DFT results

At the TPSS level, CSnYZr (No. 186) shows an average volume per atom of 19.9 Å³ per atom.
According to r2SCAN with HSE06 band edges, Mg substituting for Cu (MgCu) in stannite-type copper zinc germanium selenide (Δμ at the growth limit of lowest defect ΔH_f) has a defect formation energy at the valence band maximum (q = +1) of 0.15 eV and a defect formation energy at the valence band maximum (q = 0) of 0.94 eV.
According to r2SCAN shifted to the HSE06 gap, O4Rb4Th (No. 12) has a calculated offset of the absorption onset above the band gap of 0.38 eV, a direct absorption onset at α = 10 μm⁻¹ of 3.50 eV, a linear absorption coefficient (direct transitions, 589 nm) of 0.00 per μm and a theoretical maximum power conversion efficiency of a 0.5 μm thick solar cell from direct absorption of 7.9 %.
At the r2SCAN level, NiPt2Zn3 (P4/mmm) shows an unscreened intraband plasma energy of 6.61 eV, a lowest principal unscreened plasma frequency of 6.18 eV, a −ε_1/ε_2 at 633 nm of 0.46, a fraction of incident sunlight absorbed by an opaque specimen of 35 %, a T_lum (film thickness 10 nm) of 31 % and a bandwidth of hyperbolic dispersion of 0.00 eV.
At the PBEsol level, CuNbNi2 (No. 123) shows a lowest q = 0 optical phonon frequency ν_opt (minus sign if imaginary) of -80.60 cm⁻¹.
According to r2SCAN, AgBaGe2 (No. 63) has a volume-normalised absorption cross-section of a small spherical particle in water over 400–700 nm of 21 μm²/μm³ and a volume-normalised absorption cross-section of a small spherical particle in water over 700–1350 nm of 8.4 μm²/μm³.
At the r2SCAN+U level, the (1 3 1) surface plane of O4WY (No. 65) (terminated by O over YWO2, from the bulk band edges) shows a CBM depth below vacuum of 3.17 eV.
At the r2SCAN with HSE06 band edges level, a Re gate electrode on amorphous ZrO2 (remark: a learned potential made the glass; doubtful) shows a barrier height Φ_Bp of 3.61 eV.
At the r2SCAN level, Ag5Au2Ca4 (No. 10) shows a free-carrier plasma frequency of 4.56 eV, an rms electron group velocity at E_F of 7.23 ×10⁵ m/s, a bulk resistivity × electron mean free path of 18.1 ×10⁻¹⁶ Ω m², a minimum unscreened plasma frequency of 4.27 eV, a ħω_p (max) of 4.97 eV and an electrical resistivity times electron mean free path (ρ·λ) for transport along the best axis of 15.6 ×10⁻¹⁶ Ω m².
According to r2SCAN, Pt3RuSi4U2 (No. 115) has an absolute value of the spin moment μ_S at the U site (SOC included) of 2.17 μ_B.
At the r2SCAN+U level, FeKMgO8P2 (No. 14) shows a magnetic moment of 0.00 Bohr magnetons per atom.
At the r2SCAN level, Cr3GaSe8Zn2 (No. 166) shows a mean combined spin moment of each Cr atom and the polarization it induces of 3 μ_B.
According to r2SCAN+U, terbium chromate(V) (TbCrO4) (No. 98) has an in-plane (ab) electron effective mass of 7.2 m0 and an effective mass of electrons along the crystallographic c axis of 2.2 m0.
At the r2SCAN level, GeMn3 (No. 221) (sheared by +1.5% between the [001] and [110] axes) (remark: doubtful) shows a ΔE vs. the undeformed cell of 1.276 meV/atom and a shear stress σ_s of 1.584 GPa.
According to r2SCAN with HSE06 band edges, Si substituting for As (SiAs) in AsNbO5 (No. 85) has a no. of unpaired e⁻ (charge +1) of 0.00, a no. of unpaired e⁻ (charge 0) of 1 and a no. of unpaired e⁻ (charge -1) of 0.00.
According to r2SCAN+rVV10, C6H10N4 (No. 14) has an energy above the ground-state hull of 173 meV/atom, an E_coh of 4.51 eV per atom and a density of 1.47 g/cm3.
At the r2SCAN level, Ag2S4SnSr (No. 23) shows a ΔH_f of -0.88 eV per atom.
At the r2SCAN level, Al3Co2La (No. 63) shows a modulus of the cobalt nuclear quadrupole coupling e²Qq/h of 17.8 MHz and a maximum cobalt nuclear quadrupole resonance (NQR) frequency of 3.58 MHz.
At the HSE06 level, MgN4Ta2 (No. 227) shows a calculated E_g^dir of 1.27 eV.
At the r2SCAN+rVV10 level, C12H14Cl2I4N2Pb (P21/c) shows an energy above the ground-state hull of 164 meV/atom, an E_coh of 4.38 eV per atom, a density of 2.96 g/cm3 and a spin-orbit-corrected formation energy per atom of -0.187 eV per atom.
According to r2SCAN, Al4Ir3Pt (No. 123) (remark: metallic, and in good metals electrons carry most of the heat) has a bulk-to-shear modulus ratio of 2.24, a longitudinal sound velocity v_L of 5.32 km s⁻¹, a v_t of 2.81 km s⁻¹, an average elastic wave velocity v_m of 3.14 km s⁻¹, a T_D of 391 K and a minimum lattice thermal conductivity κ_min of 1.1 W m⁻¹ K⁻¹.
At the r2SCAN level, Ta3V4Sn (P4/mmm) shows a magnetic moment of 0.00 Bohr magnetons per atom.
According to r2SCAN + spin-orbit coupling, p-type conduction in AlK2NaP2 (No. 72) has a 600 K Seebeck coefficient when doped to 1e+18 carriers per cubic centimeter of 707 μV/K, a 600 K Seebeck coefficient when doped to 1e+19 carriers per cubic centimeter of 508 μV/K, a 600 K Seebeck coefficient when doped to 1e+20 carriers per cubic centimeter of 310 μV/K and a 600 K Seebeck coefficient when doped to 1e+21 carriers per cubic centimeter of 123 μV/K.
At the r2SCAN+rVV10 level, strontium hydrogen selenite (Sr(HSeO3)2) (No. 2) shows a bulk-to-shear modulus ratio of 1.92, a longitudinal sound velocity v_L of 3.82 km s⁻¹, a v_t of 2.12 km s⁻¹, an average elastic wave velocity v_m of 2.36 km s⁻¹, a T_D of 296 K and a minimum lattice thermal conductivity κ_min of 0.79 W m⁻¹ K⁻¹.
According to optPBE-vdW, GaPb3Pd2 (No. 42) has an electronic density of states near the Fermi level (within about 0.2 eV) of 0.453 states/eV per atom.
At the r2SCAN+rVV10 level, SrBr2 (P4/n) shows an E(VB) − E(VB−1) of 0.00 eV.
At the r2SCAN+rVV10 level, ordered Sr0.5Ca0.5S (No. 166) shows a shortest Ca–S bond length of 2.87 Å and a shortest Sr–S bond length of 2.98 Å.
According to r2SCAN with HSE06 band edges, Li vacancy in LiAsSe2 (Cc) (in the growth that favours it most) (remark: further charges may be stable) has a ΔH_f (E_F = E_VBM + E_g/2) of 0.68 eV.
At the HSE06 level, C8H32B6CrO2 (No. 14) (3 GPa) (remark: not the ground state; doubtful: the run may have ended in a false, metastable or unconverged electronic or spin state) shows a calculated electronic band gap of 3.38 eV.
According to r2SCAN with HSE06 band edges, F substituting for O (FO) in O9P2Ti2 (No. 2) (Wyck. 2i, x/a = 0.25, y/b = 1.0, z/c = 0.11) (remark: further charges may be stable) has an emission bandwidth at 300 K for hole capture by a center of charge 0 of 0.78 eV.
According to r2SCAN, Ho2SiO5 (P21/c) (at 600 K) has a 50% thermal conductivity accumulation frequency at 100 nm grain size of 66 cm⁻¹ and a 90% thermal conductivity accumulation frequency at 100 nm grain size of 415 cm⁻¹.
According to HSE06 + spin-orbit coupling, negative charge carriers (e⁻) in sodium aurate (NaAuO2) (No. 63) has a (PF/τ)_max (300 K) of 11 ×10¹⁰ W/(m K² s), a (PF/τ)_max (600 K) of 30 ×10¹⁰ W/(m K² s) and a (PF/τ)_max (900 K) of 54 ×10¹⁰ W/(m K² s).